tetragonal CrPd$_{15}$In$_4$ (space group #123) | r²SCAN | energy above the hull (EAH): 23 meV per atom | E$_{coh}$: 4.14 eV per atom | D(E$_F$): 0.74 per eV per atom | unenhanced Sommerfeld coefficient γ: 34.6 mJ/(mol K²) | crystallographic density D$_x$: 11.13 g cm⁻³
orthorhombic Sc$_3$Zr$_2$Al (space group #65) | r²SCAN | energy above the hull (EAH): 53 meV per atom | E$_{coh}$: 4.66 eV per atom | D(E$_F$): 0.78 per eV per atom | unenhanced Sommerfeld coefficient γ: 10.98 mJ/(mol K²) | crystallographic density D$_x$: 4.26 g cm⁻³
tetragonal CaScS$_2$F (space group #129) | r²SCAN | 50 K vibrational entropy: 6.5 J/(mol K) | 100 K vibrational entropy: 32.5 J/(mol K) | 200 K vibrational entropy: 88.0 J/(mol K) | 298 K vibrational entropy: 130.5 J/(mol K) | 600 K vibrational entropy: 212.5 J/(mol K) | 1000 K vibrational entropy: 275.0 J/(mol K)
rhombohedral Ba(NH$_3$)$_2$Br$_2$ (space group #166) | r2SCAN+rVV10 | heat capacity C$_v$ at 50 K: 58 J/(mol K) | heat capacity C$_v$ at 100 K: 103 J/(mol K) | heat capacity C$_v$ at 200 K: 143 J/(mol K) | heat capacity C$_v$ at 298 K: 161 J/(mol K) | heat capacity C$_v$ at 600 K: 189 J/(mol K) | heat capacity C$_v$ at 1000 K: 216 J/(mol K)